DFT results

According to DFT (PBE), Pb₂HfTiO₆ (P4mm, no. 99) has a conventional cell volume of 138.9 Å³ and a number of formula units Z of 1.
At the mBEEF level, Ba₂Zn₂SiSn (P6̄m2, no. 187) shows a conventional cell volume (6 atoms) of 179.6 Å³.
At the r2SCAN meta-GGA level, Ti₃W₄Si₄N₁₃ (P3̄m1, no. 164) shows a conventional cell volume of 246.5 Å³ and a number of formula units Z of 1.
At the PET-OMAD-S+D3(BJ) (machine-learned potential) level, antimonyl bromide (P4/nmm, no. 129) (remark: doubtful: it relaxed to a cell whose proportions differ from the given one's by over 8%) shows a conventional cell volume (Z = 2) of 110.8 Å³.
At the DFT (PBEsol) level, Na₂GaAlO₄ (P3̄m1, no. 164) shows a conventional cell volume of 94.24 Å³ and a number of atoms in the cell of 8.
According to AM05, Y₃GeTe₂ (P3̄m1, no. 164) has a conventional cell volume of 163.0 Å³ and a number of atoms in the cell of 6.
According to MS2, GaBAsSb (P3m1, no. 156) has a conventional cell volume of 77.37 Å³ and a number of formula units Z of 1.
At the r2SCAN meta-GGA level, MgGa₂SiP₄ (I4̄, no. 82) shows a conventional cell volume (16 atoms) of 329.3 Å³ and a volume per atom of 20.58 Å³.
According to r²SCAN+rVV10, SnIrSe (P2₁/c, no. 14) has a conventional cell volume of 244.1 Å³, a number of atoms in the cell of 12 and a volume per atom of 20.34 Å³.
According to DFT (PBE), V4Ni4Si5P2 (I4/mmm) has a conventional cell volume (Z = 4) of 735.0 Å³ and a volume per atom of 12.25 Å³.
According to PBEsol+D3(BJ), CsSnAs (P6₃mc, no. 186) has a conventional cell volume (Z = 2) of 198.6 Å³.
According to PET-OMAD-S (machine-learned potential), vanadium(III) nitride (I4₁md, no. 109) has a conventional cell volume of 66.60 Å³ and a number of atoms in the cell of 8.